According to r²SCAN, vanadium nickel arsenide (V2Ni9As) (P4/mmm, tetragonal) has a reflectivity for light of wavelength 450 nm of 64 %, a reflectivity for light of wavelength 550 nm of 65 %, a reflectivity for light of wavelength 633 nm of 67 % and a reflectivity for light of wavelength 650 nm of 67 %.

According to r²SCAN, the Y-Ga-Sn compound Y4Ga2Sn5 (P2/m, monoclinic) has a reflectivity for light of wavelength 450 nm of 55 %, a reflectivity for light of wavelength 550 nm of 55 %, a reflectivity for light of wavelength 633 nm of 57 % and a reflectivity for light of wavelength 650 nm of 58 %.